Computed values

Formula & Space group & Theory & Remark & Result \\
\hline
manganese selenide (MnSe) & P6_3/mmc & PBE+rVV10L & not the ground state & volume of the unit cell 74.57 Å³; number of atoms in the cell 4 \\
RuRh2Pt & P4mm & MACE-MPA-0 (machine-learned potential) & - & cell volume V (4 atoms) 57.69 Å³; volume per atom 14.42 Å³ \\
Mg2Ni2Ga3 & C2/m & r2SCAN & - & unit cell volume 212.9 Å³; number of formula units Z 2; volume per atom 15.21 Å³ \\
Cd2SrSb2 & C2/m & PBEsol & - & volume of the conventional unit cell (Z = 2) 296.7 Å³; volume per atom 29.67 Å³ \\
La2Be3P4 & P-6m2 & PBE & - & cell volume V 200.8 Å³; number of atoms in the cell 9 \\
BaSr2IF5 & P4/nmm & r2SCAN & - & conventional cell volume 380.7 Å³; number of formula units Z 2 \\
A-site-ordered perovskite Mn4Cu3CaO12 & - & r2SCAN & - & unit cell volume (40 atoms) 370.4 Å³; volume per atom 9.260 Å³ \\
chalcopyrite copper gallium sulfide & - & HSE06 & - & unit cell volume 303.2 Å³; number of formula units Z 4; volume per atom 18.95 Å³ \\
RuMnGe4 & I4/mcm & r2SCAN & - & unit cell volume (24 atoms) 386.6 Å³ \\
ordered Sn0.5Si0.5O2 & Cmmm & PET-OMAD-S (machine-learned potential) & - & unit-cell volume 119.2 Å³; number of atoms in the cell 12 \\
Sc2Mg2Fe & I4/mmm & r2SCAN & - & volume of the conventional unit cell (Z = 2) 206.3 Å³; volume per atom 20.63 Å³ \\
CoCaGe2 & P2_1/m & r2SCAN & - & unit cell volume 144.2 Å³; number of formula units Z 2 \\
Na2Tl3InBr6 & C2/m & r2SCAN+rVV10 & - & cell volume 772.8 Å³; number of formula units Z 2 \\
GaInO3 & R-3 & PET-OMAD-S+D3(BJ) (machine-learned potential) & - & volume of the conventional unit cell (hexagonal axes) 330.6 Å³; number of atoms in the cell 30 \\
SiGe5P8 & Pm & PBE & - & unit cell volume (14 atoms) 326.2 Å³ \\
AlTaTi2 & P4/mmm & mBEEF & - & unit cell volume (Z = 1) 66.06 Å³; volume per atom 16.52 Å³ \\
SnSO & Imma & HSE06 & - & volume of the conventional unit cell (Z = 8) 444.3 Å³ \\
MnCuAs & Pmm2 & PBE & - & unit cell volume (6 atoms) 89.91 Å³ \\
half-Heusler SnAuMg & - & r2SCAN & - & unit-cell volume (12 atoms) 267.6 Å³ \\
BiBaK & P-62m & N12 & - & unit-cell volume (Z = 3) 386.9 Å³ \\
InAlN2 & P3m1 & PET-OMat-S (machine-learned potential) & - & unit cell volume 53.00 Å³; number of formula units Z 1 \\
Na2FeRh3O7 & P63/mmc & r2SCAN+U & - & unit-cell volume 280.5 Å³; number of atoms in the cell 26; volume per atom 10.79 Å³ \\
MnCaSrSeO6 & I-4 & r2SCAN & not the ground state & unit cell volume 229.3 Å³; number of atoms in the cell 20 \\
AlAg & P4/nmm & r2SCAN & - & unit cell volume 132.3 Å³; number of atoms in the cell 8 \\